DFT results

r²SCAN+rVV10 gives LaCr3As3 in P1 a unit-cell volume (Z = 4) of 520.0 Å³ and a volume per atom of 18.57 Å³.